{"compound": "NiAs-type CrSb", "method": "r²SCAN", "unscreened plasma energy of free electrons [eV]": 2.99, "least unscreened plasma energy over polarisations [eV]": 2.92, "lowest plasmon [eV]": 17.11, "sunlight absorbed by an opaque piece [%]": 50, "daylight through a 10 nm film [%]": 22, "width of hyperbolic range [eV]": 0.00}
{"compound": "ZnAu3Th2", "space_group": "Imm2", "method": "r²SCAN", "unscreened plasma energy of free electrons [eV]": 3.99, "least unscreened plasma energy over polarisations [eV]": 3.32, "lowest plasmon [eV]": 13.35, "plasmonic quality −ε1/ε2 at 633 nm": 0.37, "sunlight absorbed by an opaque piece [%]": 37, "daylight through a 10 nm film [%]": 26}
{"compound": "CsCl-type HgPr", "method": "r²SCAN", "unscreened plasma energy of free electrons [eV]": 4.70, "lowest plasmon [eV]": 11.90, "plasmonic quality −ε1/ε2 at 633 nm": 0.20, "sunlight absorbed by an opaque piece [%]": 40, "daylight through a 10 nm film [%]": 27, "mean interband ε2 from 800 to 2500 nm": 30}
{"compound": "Sn3InTl3S8", "space_group": "R-3m", "method": "r²SCAN+rVV10", "unscreened plasma energy of free electrons [eV]": 2.76, "least unscreened plasma energy over polarisations [eV]": 2.58, "lowest plasmon [eV]": 15.17, "sunlight absorbed by an opaque piece [%]": 70, "daylight through a 10 nm film [%]": 53, "width of hyperbolic range [eV]": 0.00}
{"compound": "Sn2In3Ag4", "space_group": "C2/m", "method": "r²SCAN", "unscreened plasma energy of free electrons [eV]": 6.34, "least unscreened plasma energy over polarisations [eV]": 5.63, "lowest plasmon [eV]": 10.64, "plasmonic quality −ε1/ε2 at 633 nm": 1.1, "sunlight absorbed by an opaque piece [%]": 21, "daylight through a 10 nm film [%]": 20}
{"compound": "BaIn4F12", "space_group": "Im-3m", "method": "r²SCAN", "unscreened plasma energy of free electrons [eV]": 2.30, "lowest plasmon [eV]": 2.22, "width of clear window above plasmon [eV]": 5.25, "plasmonic quality −ε1/ε2 at 633 nm": 4.4, "sunlight absorbed by an opaque piece [%]": 36, "daylight through a 10 nm film [%]": 99}
{"compound": "Ga4NiHo", "space_group": "Cmcm", "method": "r²SCAN", "unscreened plasma energy of free electrons [eV]": 4.85, "least unscreened plasma energy over polarisations [eV]": 3.66, "lowest plasmon [eV]": 14.70, "plasmonic quality −ε1/ε2 at 633 nm": 0.11, "sunlight absorbed by an opaque piece [%]": 36, "daylight through a 10 nm film [%]": 16}
{"compound": "Sn4Pd2Ni", "space_group": "R-3m", "method": "r²SCAN", "unscreened plasma energy of free electrons [eV]": 6.36, "least unscreened plasma energy over polarisations [eV]": 4.61, "lowest plasmon [eV]": 14.21, "plasmonic quality −ε1/ε2 at 633 nm": 0.20, "sunlight absorbed by an opaque piece [%]": 33, "daylight through a 10 nm film [%]": 19}
{"compound": "AlPd2Ba2", "space_group": "Fdd2", "method": "r²SCAN", "unscreened plasma energy of free electrons [eV]": 2.36, "least unscreened plasma energy over polarisations [eV]": 1.97, "lowest plasmon [eV]": 7.00, "plasmonic quality −ε1/ε2 at 633 nm": 0.43, "sunlight absorbed by an opaque piece [%]": 45, "daylight through a 10 nm film [%]": 41}
{"compound": "AlPt2Si", "space_group": "P2_1/m", "method": "r²SCAN", "unscreened plasma energy of free electrons [eV]": 6.69, "least unscreened plasma energy over polarisations [eV]": 5.56, "lowest plasmon [eV]": 19.36, "plasmonic quality −ε1/ε2 at 633 nm": 0.62, "sunlight absorbed by an opaque piece [%]": 36, "daylight through a 10 nm film [%]": 41}
{"compound": "ScZr5Ru6", "space_group": "Cmmm", "method": "r²SCAN", "unscreened plasma energy of free electrons [eV]": 4.80, "lowest plasmon [eV]": 11.57, "sunlight absorbed by an opaque piece [%]": 46, "daylight through a 10 nm film [%]": 23, "width of hyperbolic range [eV]": 0.00, "mean interband ε2 from 800 to 2500 nm": 22}
{"compound": "Zn8Au2Zr", "space_group": "Immm", "method": "r²SCAN", "unscreened plasma energy of free electrons [eV]": 4.03, "least unscreened plasma energy over polarisations [eV]": 3.01, "lowest plasmon [eV]": 12.45, "plasmonic quality −ε1/ε2 at 633 nm": 0.08, "sunlight absorbed by an opaque piece [%]": 36, "daylight through a 10 nm film [%]": 15}
{"compound": "Ga2CuZr2", "space_group": "C2/m", "method": "r²SCAN", "unscreened plasma energy of free electrons [eV]": 3.22, "least unscreened plasma energy over polarisations [eV]": 2.96, "lowest plasmon [eV]": 15.87, "sunlight absorbed by an opaque piece [%]": 47, "daylight through a 10 nm film [%]": 31, "width of hyperbolic range [eV]": 0.00}
{"compound": "MgNiSi", "space_group": "P4/nmm", "method": "r²SCAN", "unscreened plasma energy of free electrons [eV]": 6.19, "least unscreened plasma energy over polarisations [eV]": 5.65, "lowest plasmon [eV]": 16.39, "plasmonic quality −ε1/ε2 at 633 nm": 0.34, "sunlight absorbed by an opaque piece [%]": 36, "daylight through a 10 nm film [%]": 46}
{"compound": "GaCuCa", "space_group": "C2/m", "method": "r²SCAN", "unscreened plasma energy of free electrons [eV]": 4.28, "least unscreened plasma energy over polarisations [eV]": 3.51, "lowest plasmon [eV]": 12.60, "plasmonic quality −ε1/ε2 at 633 nm": 0.27, "sunlight absorbed by an opaque piece [%]": 37, "daylight through a 10 nm film [%]": 27}
{"compound": "Zn2AuY5", "space_group": "I4/mcm", "method": "r²SCAN", "unscreened plasma energy of free electrons [eV]": 1.95, "least unscreened plasma energy over polarisations [eV]": 1.50, "lowest plasmon [eV]": 12.78, "plasmonic quality −ε1/ε2 at 633 nm": 0.74, "sunlight absorbed by an opaque piece [%]": 38, "daylight through a 10 nm film [%]": 38}
{"compound": "W3Rh3Pt2", "space_group": "Pmmm", "method": "r²SCAN", "unscreened plasma energy of free electrons [eV]": 3.99, "least unscreened plasma energy over polarisations [eV]": 3.50, "lowest plasmon [eV]": 13.55, "plasmonic quality −ε1/ε2 at 633 nm": 0.16, "sunlight absorbed by an opaque piece [%]": 32, "daylight through a 10 nm film [%]": 11}
{"compound": "Sr4PtN", "space_group": "C2/c", "method": "r²SCAN", "unscreened plasma energy of free electrons [eV]": 2.18, "least unscreened plasma energy over polarisations [eV]": 1.25, "lowest plasmon [eV]": 8.78, "sunlight absorbed by an opaque piece [%]": 59, "daylight through a 10 nm film [%]": 57, "width of hyperbolic range [eV]": 0.00}
{"compound": "Zn4AgPd", "space_group": "Cmmm", "method": "r²SCAN", "unscreened plasma energy of free electrons [eV]": 8.21, "least unscreened plasma energy over polarisations [eV]": 7.07, "lowest plasmon [eV]": 11.78, "plasmonic quality −ε1/ε2 at 633 nm": 1.4, "sunlight absorbed by an opaque piece [%]": 24, "daylight through a 10 nm film [%]": 36}
{"compound": "Ni4Ca5", "space_group": "C2/m", "method": "r²SCAN", "unscreened plasma energy of free electrons [eV]": 2.82, "least unscreened plasma energy over polarisations [eV]": 2.48, "lowest plasmon [eV]": 7.46, "plasmonic quality −ε1/ε2 at 633 nm": 0.12, "sunlight absorbed by an opaque piece [%]": 44, "daylight through a 10 nm film [%]": 31}
{"compound": "Pt6Y2B", "space_group": "R-3m", "method": "r²SCAN", "unscreened plasma energy of free electrons [eV]": 3.58, "least unscreened plasma energy over polarisations [eV]": 3.16, "lowest plasmon [eV]": 12.91, "sunlight absorbed by an opaque piece [%]": 44, "daylight through a 10 nm film [%]": 15, "width of hyperbolic range [eV]": 0.00}
{"compound": "ZrInTe", "space_group": "P4/nmm", "method": "r²SCAN", "unscreened plasma energy of free electrons [eV]": 4.18, "least unscreened plasma energy over polarisations [eV]": 2.70, "lowest plasmon [eV]": 15.84, "sunlight absorbed by an opaque piece [%]": 53, "daylight through a 10 nm film [%]": 35, "width of hyperbolic range [eV]": 0.00}
{"compound": "SnSc3CN", "space_group": "P-3m1", "method": "r²SCAN", "unscreened plasma energy of free electrons [eV]": 3.88, "least unscreened plasma energy over polarisations [eV]": 0.26, "lowest plasmon [eV]": 13.17, "sunlight absorbed by an opaque piece [%]": 47, "daylight through a 10 nm film [%]": 35, "width of hyperbolic range [eV]": 0.37}
{"compound": "HfYB4", "space_group": "P6/mmm", "method": "r²SCAN", "unscreened plasma energy of free electrons [eV]": 5.52, "least unscreened plasma energy over polarisations [eV]": 5.03, "lowest plasmon [eV]": 19.88, "sunlight absorbed by an opaque piece [%]": 51, "daylight through a 10 nm film [%]": 34, "width of hyperbolic range [eV]": 0.00}